PBEsol run on CuInO5Sc2 (space group No. 156), 9 GPa finished: V/N = 11.0 Å3/atom
MACE-MPA-0 (machine-learned potential) run on AlLa2Si (space group No. 38) finished: isotropic shear modulus μ (Hill approximation) = 24.78 GPa, Young's modulus (Voigt–Reuss–Hill average) = 63.51 GPa, Poisson's ratio (Voigt–Reuss–Hill average) = 0.281, longitudinal wave velocity of the polycrystalline aggregate = 3.986 km/s, polycrystalline transverse sound velocity = 2.198 km/s, elastic Debye temperature θD = 243.3 K
r2SCAN+U run on Bi2MnO6Ti (space group No. 146) finished: average electron effective mass = 1.40 m₀
r2SCAN run on ordered USe0.5S0.5 (space group No. 166) finished: orbital-resolved DOS at EF for U 6d (eV⁻¹ per U atom) = 0.30, orbital-resolved DOS at EF for U 5f (eV⁻¹ per U atom) = 0.77, orbital-resolved DOS at EF for Se 4p (eV⁻¹ per Se atom) = 0.036, orbital-resolved DOS at EF for S 3p (eV⁻¹ per S atom) = 0.039